Simulation summary

Within PET-OMat-S (machine-learned potential), cubic CsRb<sub>2</sub>Bi in Fm-3m (remark: without LO-TO splitting) is found to have a highest optical phonon frequency at Γ of 67 1/cm. C15 PrNi<sub>2</sub> was studied in DFT-r2SCAN (remark: without LO-TO splitting), where its highest optical phonon frequency at Γ equals 209 1/cm. orthorhombic ZnRhF<sub>7</sub> in Imma was studied in DFT-r2SCAN (remark: without LO-TO splitting), where its highest optical phonon frequency at Γ equals 727 1/cm. Within DFT-r2SCAN, tetragonal B<sub>2</sub>PAs in I-42d (under uniaxial strain of -3% in the [110] direction) (remark: without LO-TO splitting) is found to have a highest optical phonon frequency at Γ of 813 1/cm.